{"formula": "orthorhombic CdSn5O6", "sg": "Pmm2, no. 25", "xc": "rVV10", "cell volume V (12 atoms) [Å³]": 220.5}